Computed values

Ti2Ni2Ga [P42/mnm]
functional: DFT-r2SCAN
optical reflectivity R at 450 nm: 56 %
optical reflectivity R at 550 nm: 59 %
optical reflectivity R at 633 nm: 62 %
optical reflectivity R at 650 nm: 62 %

LiPdGa [P-3m1]
functional: DFT-r2SCAN
optical reflectivity R at 450 nm: 50 %
optical reflectivity R at 550 nm: 60 %
optical reflectivity R at 633 nm: 75 %
optical reflectivity R at 650 nm: 75 %

Ni8SbAs2 [C2/m]
functional: DFT-r2SCAN
optical reflectivity R at 450 nm: 45 %
optical reflectivity R at 550 nm: 54 %
optical reflectivity R at 633 nm: 57 %
optical reflectivity R at 650 nm: 58 %

LaRu2Zn3 [P6/mmm]
functional: DFT-r2SCAN
optical reflectivity R at 450 nm: 58 %
optical reflectivity R at 550 nm: 62 %
optical reflectivity R at 633 nm: 69 %
optical reflectivity R at 650 nm: 69 %

Tl [Fm-3m]
functional: DFT-r2SCAN
optical reflectivity R at 450 nm: 78 %
optical reflectivity R at 550 nm: 73 %
optical reflectivity R at 633 nm: 78 %
optical reflectivity R at 650 nm: 79 %

Ca2Rh5GaP2 [P4/mbm]
functional: DFT-r2SCAN
optical reflectivity R at 450 nm: 48 %
optical reflectivity R at 550 nm: 52 %
optical reflectivity R at 633 nm: 51 %
optical reflectivity R at 650 nm: 52 %

SrIrPdGaSn [P4/nmm]
functional: DFT-r2SCAN
optical reflectivity R at 450 nm: 51 %
optical reflectivity R at 550 nm: 56 %
optical reflectivity R at 633 nm: 58 %
optical reflectivity R at 650 nm: 58 %

Nb5Rh6Au [Immm]
functional: DFT-r2SCAN
optical reflectivity R at 450 nm: 60 %
optical reflectivity R at 550 nm: 62 %
optical reflectivity R at 633 nm: 62 %
optical reflectivity R at 650 nm: 62 %

Zr2Ni6Ge [P-3m1]
functional: DFT-r2SCAN
optical reflectivity R at 450 nm: 54 %
optical reflectivity R at 550 nm: 61 %
optical reflectivity R at 633 nm: 61 %
optical reflectivity R at 650 nm: 61 %

BaMg5In7 [Imm2]
functional: DFT-r2SCAN
optical reflectivity R at 450 nm: 78 %
optical reflectivity R at 550 nm: 75 %
optical reflectivity R at 633 nm: 73 %
optical reflectivity R at 650 nm: 72 %

Zr3Bi2Te [Cmcm]
functional: DFT-r2SCAN
optical reflectivity R at 450 nm: 46 %
optical reflectivity R at 550 nm: 50 %
optical reflectivity R at 633 nm: 51 %
optical reflectivity R at 650 nm: 52 %

HfNbMo2 [P4/mmm]
functional: DFT-r2SCAN
optical reflectivity R at 450 nm: 49 %
optical reflectivity R at 550 nm: 51 %
optical reflectivity R at 633 nm: 56 %
optical reflectivity R at 650 nm: 59 %